Calculated properties

Within r2SCAN+rVV10, K4NaPa3S8 (space group R-3m) is found to have a Pa-projected spin moment magnitude from a calculation with spin-orbit coupling of 0.95 μB and a net spin magnetisation including spin-orbit coupling of 3.75 μB per formula unit.
orthorhombic chlorogermane (GeH3Cl) (space group Cmc21) was studied in r2SCAN+rVV10, where its n(Ge 4s) per atom summed over filled states equals 1.1, its DOS-weighted average of E − E_VBM over occupied Ge 4s states equals -7.68 eV, its n(Ge 4p) per atom summed over filled states equals 2.3, its DOS-weighted average of E − E_VBM over occupied Ge 4p states equals -2.48 eV, its n(H 1s) per atom summed over filled states equals 1.0 and its DOS-weighted average of E − E_VBM over occupied H 1s states equals -2.98 eV.
trigonal Os2MgSr3O9 (space group P-3m1) was studied in r²SCAN, where its average spin moment per Os atom including induced moments equals 2.41 μB.
Within r2SCAN+rVV10, monoclinic LaSiTe3 (space group P21/c) is found to have an energy spacing of the two uppermost valence bands of 0.00 eV.